CdGeBr4 in C2/m, monoclinic, two-dimensional crystal, 1L
functional: rev-vdW-DF2
cleavage energy: 0.20 J/m^2

VSnS4 in Pmn21, orthorhombic, two-dimensional crystal, 1L
functional: rVV10
cleavage energy: 0.40 J/m^2

Sn2PtS4Se2 in Cm, monoclinic, two-dimensional crystal, 1L
functional: HSE06+D3
cleavage energy: 0.24 J/m^2

KOsOBr4 in C2/m, sheet, 2 layers
functional: r2SCAN+D3(BJ)
remark: doubtful
cleavage energy: 0.27 J/m^2

BiTe2 in C2/m, monoclinic, two-dimensional crystal, 2 monolayers
functional: MACE-MPA-0+D3(BJ) (machine-learned potential)
cleavage energy: 0.68 J/m^2